Q: What does GW (G₀W₀@r²SCAN) give for Ba2SrIn2As4 (space group C2/m)?
A: The computed bandgap is 0.8 eV.

Q: What does r2SCAN meta-GGA give for a Nb5Se4(110) slab (space group I4/m, no. 87) (terminated by Se over Nb)?
A: The isotropic part of the surface stress tensor (positive for tension) is -0.9 N/m.

Q: What does r²SCAN shifted to the HSE06 gap + spin-orbit coupling give for Tl3TaS4 (space group I-43m, no. 217)?
A: The long-wavelength refractive index is 2.63, the optical dielectric constant is 6.92, the optical constant n at 589 nm is 2.87, the Abbe no. is 8.0, the threshold energy for direct absorption of 1 per micrometer is 2.95 eV and the computed excess of the optical onset over the energy gap is 0.29 eV.

Task: estimate the MACE-MPA-0+D3(BJ) (machine-learned potential) result for Sr2ZnCdO2Te2 (space group Cm, no. 8).
Answer: cell volume per atom 24 A^3/atom

Task: estimate the r2SCAN meta-GGA result for V6PtIn (space group Pm-3, no. 200).
Answer: E_f -0.2 eV atom⁻¹

Task: estimate the r²SCAN with HSE06 band edges result for a vacant O site (Va_O) in cubic ZrOS (defect formation energy minimized over growth conditions) (remark: further charges may be stable).
Answer: E_f(q = +2, EF = E_VBM) -2.64 eV, E_f(q = +1, EF = E_VBM) -0.94 eV and E_f(q = 0, EF = E_VBM) 1.32 eV

Q: What does r2SCAN meta-GGA give for Nb2Co2GaBi (space group I-42d, no. 122)?
A: The ratio of bulk to shear moduli (K/G) is 1.97, the longitudinal wave speed cL is 5.37 km s⁻¹, the speed of sound (transverse waves) is 2.95 km s⁻¹, the Debye-averaged speed of sound is 3.29 km s⁻¹, the T_Debye is 382 K and the minimum lattice thermal conductivity is 0.95 W m-1 K-1.

Task: estimate the MACE-MPA-0 (machine-learned potential) result for Li2CdSiSe3Te (space group Cm).
Answer: cell volume per atom 26 A^3/atom

Task: estimate the GGA-PBEsol result for a neutral vacant Cl site (Va_Cl) in Cs2OsCl6 (space group Fm-3m, no. 225) (36-atom cell, chemical potentials of the pure elements).
Answer: E_f 2.4 eV

Task: estimate the HSE06 + spin-orbit coupling result for conduction electrons in NaAlO2 (space group Pna2_1, no. 33).
Answer: peak τ-scaled power factor σS²/τ at 300 K 2.8 ×10¹⁰ W/(m K² s), peak τ-scaled power factor σS²/τ at 600 K 7.7 ×10¹⁰ W/(m K² s) and peak τ-scaled power factor σS²/τ at 900 K 14 ×10¹⁰ W/(m K² s)

Q: What does GGA-PBEsol give for chalcopyrite CdSiAs2?
A: The cell volume per atom is 24 A^3/atom.

Q: What does r2SCAN meta-GGA give for Zr2TiNi2Pd2As4 (space group Pm, no. 6)?
A: The E_f is -0.8 eV atom⁻¹.

Task: estimate the r2SCAN meta-GGA result for BaIrZnAl2 (space group P4/mmm).
Answer: density of states at the Fermi energy including spin-orbit interaction 0.42 per eV per atom

Task: estimate the r²SCAN shifted to the HSE06 gap result for Ba4LaRu3O12 (space group C2/m, no. 12).
Answer: computed excess of the optical onset over the energy gap 0.11 eV, threshold energy for direct absorption of 10 per micrometer 2.13 eV, linear absorption coefficient (direct transitions, 589 nm) 9.3 per μm and η_max of an ideal 0.5 μm thick solar cell (direct transitions only) 27.1 %

Task: estimate the r2SCAN meta-GGA result for Ba2ScRuO6 (space group Fm-3m, no. 225).
Answer: energy above the convex hull 0.0 meV/atom, E_coh 5.91 eV atom⁻¹ and crystallographic density Dx 6.37 g/cc

Task: estimate the SOGGA result for ZnFeIr2 (space group Fm-3m).
Answer: magnetization M 1.0 Bohr magnetons per atom